Simulation summary

Calculations on ilmenite NiTiO3 (R-3) (-1% uniaxial strain along [0001]) with DFT-HSE06 (remark: not the ground state) yield a lowest optical phonon at the zone centre (negative if imaginary) of 193.7 cm⁻¹. Calculations on Ti2VAuC (P4/mmm) with DFT-r2SCAN yield a permittivity at 633 nm (ε1) of 8.8 and a permittivity at 633 nm (ε2) of 23. With DFT-PBEsol, we obtain for Al4BiInSb4 (Cm) a formation energy of -0.06 eV/atom. With DFT-r2SCAN, we obtain for HfNZr (P3m1) a formation energy of -1.35 eV/atom.